Within r2SCAN meta-GGA, trigonal MgYAl$_{4}$ (P-3m1, #164) is found to have a volume of the conventional unit cell of 230.8 Å³ and a number of formula units Z of 2.
Within HSE06 hybrid DFT, tetragonal CuPt$_{2}$Zn (I-4m2, #119) is found to have a volume of the conventional unit cell (8 atoms) of 113.4 Å³.
orthorhombic LaBC$_{7}$ (Ama2, #40) was studied in DFT (PBE), where its volume of the conventional unit cell (Z = 4) equals 420.8 Å³ and its volume per atom equals 11.69 Å³.
LiPuCl5 (C2/c) was studied in r2SCAN+U, where its volume of the conventional unit cell (28 atoms) equals 861.6 Å³.
monoclinic ordered In$_{0.8}$Ga$_{0.2}$As (Cm, #8) was studied in DFT (PBEsol), where its volume of the conventional unit cell equals 540.2 Å³, its number of atoms in the cell equals 20 and its volume per atom equals 27.01 Å³.
trigonal Be$_{8}$Se$_{7}$O (P3m1, #156) was studied in r2SCAN meta-GGA, where its volume of the conventional unit cell (16 atoms) equals 251.3 Å³.
Within DFT (PBEsol), orthorhombic WAl (Cmmm, #65) is found to have a volume of the conventional unit cell (Z = 2) of 60.42 Å³.
marcasite-type RuSb$_{2}$ (Pnnm, #58) was studied in DFT (PBEsol), where its volume of the conventional unit cell equals 126.0 Å³ and its number of formula units Z equals 2.